Simulation summary

ordered CdSnAs0.5P1.5 [C2, No. 5] by derived from HSE06, and from the study of doping limits (r2SCAN, against HSE06's band edges) => energy span from the hole-doping limit to the electron-doping limit 1.29 eV